- Co2In3 (P-3m1): DFT (r2SCAN) unit cell volume 89.44 Å³, number of formula units Z 1
- NiAlAsSe (P3m1, no. 156): r2SCAN+rVV10 unit cell volume (8 atoms) 150.3 Å³, volume per atom 18.79 Å³
- LiLu2CuSe4 (P2/m, no. 10): r2SCAN+rVV10 unit cell volume 350.2 Å³, number of atoms in the cell 16
- Hf6P3Se4S2 (C2/m, no. 12): r2SCAN+D3(BJ) unit cell volume 638.0 Å³, number of atoms in the cell 30, volume per atom 21.27 Å³
- Sc5As4Se (Immm, no. 71): DFT-PBEsol unit cell volume 396.9 Å³, number of atoms in the cell 20, volume per atom 19.84 Å³
- CsCuMgAl4Ge4S12 (I-4, no. 82): r2SCAN+rVV10 unit cell volume (Z = 2) 1051 Å³
- Ga4As3Sb (I-42m): BEEF-vdW unit cell volume 410.7 Å³, number of atoms in the cell 16, volume per atom 25.67 Å³
- CdZnSSe (P2/m, no. 10): PET-OMat-S (machine-learned potential) unit cell volume 162.7 Å³, number of formula units Z 2, volume per atom 20.33 Å³
- TaNbN (P4/nmm, no. 129): PET-OMat-S (machine-learned potential) unit cell volume 80.18 Å³, number of atoms in the cell 6
- cubic perovskite SrNbO3 (Pm-3m, no. 221): DFT (r2SCAN) unit cell volume 65.85 Å³, number of atoms in the cell 5
- Fe4HfSi3 (P4/mmm, no. 123): SCAN unit cell volume 89.84 Å³, number of formula units Z 1
- Ba4SrCaO6 (C2/m, no. 12): rigid-ion Morse (force field) unit cell volume 452.2 Å³, number of atoms in the cell 24
- Li2CdGeO4 (Pmn21, no. 31): DFT (r2SCAN) unit cell volume (16 atoms) 185.6 Å³
- SnGe3Se4 (P3m1, no. 156): r2SCAN+rVV10 (remark: doubtful: it relaxed to a cell whose proportions differ from the given one's by over 8%) unit cell volume 219.7 Å³, number of formula units Z 1
- Ga5Al2SbAs6 (R3m): DFT (r2SCAN) unit cell volume (hexagonal axes, 42 atoms) 992.4 Å³
- Tl2Pd3Se4 (Fmmm, no. 69): PET-OMat-S (machine-learned potential) unit cell volume (36 atoms) 939.2 Å³
- Pd4Ag2ZnHg (P4/mmm, no. 123): DFT-PBEsol unit cell volume 124.1 Å³, number of formula units Z 1
- Li17Ag3Sn6 (P31m, no. 157): DFT (r2SCAN) unit cell volume (26 atoms) 476.6 Å³
- Ga5N2PAs2 (Cm, no. 8): DFT-PBE unit cell volume (20 atoms) 353.8 Å³, volume per atom 17.69 Å³
- Na4Au2BiP (Amm2, no. 38): DFT (r2SCAN) unit cell volume (Z = 2) 386.4 Å³
- HfTiPd4Al2 (P-6m2, no. 187): r2SCAN+D3(BJ) unit cell volume 128.4 Å³, number of formula units Z 1
- YAgSe2 (P3m1, no. 156): MACE-MPA-0 (machine-learned potential) unit cell volume (Z = 1) 108.3 Å³
- NaSrTa2O6 (Cmmm, no. 65): DFT (r2SCAN) unit cell volume 253.2 Å³, number of formula units Z 2
- In (I4/mmm): DFT-PBEsol unit cell volume 51.23 Å³, number of atoms in the cell 2
- La3SbBiAs (C2/c, no. 15): DFT-PBEsol unit cell volume (Z = 4) 776.9 Å³, volume per atom 32.37 Å³
- Ta2O3BrCl3 (Cm, no. 8): r2SCAN+D4 unit cell volume 411.3 Å³, number of atoms in the cell 18
- Ti2PS2 (C2/m): rVV10 unit cell volume 181.2 Å³, number of atoms in the cell 10
- MnCoPdAu6 (Cm): DFT (r2SCAN) unit cell volume 295.3 Å³, number of atoms in the cell 18
- MnIrSn (F-43m): DFT (r2SCAN) unit cell volume 231.0 Å³, number of formula units Z 4
- In2GeSiO7 (Cm, no. 8): DFT (r2SCAN) unit cell volume 275.0 Å³, number of atoms in the cell 22
- CdI2-type HfSe2: r2SCAN+rVV10 unit cell volume (Z = 1) 75.68 Å³, volume per atom 25.23 Å³
- tetragonal TlSe (I4/mcm, no. 140): DFT-PBE unit cell volume (Z = 8) 487.2 Å³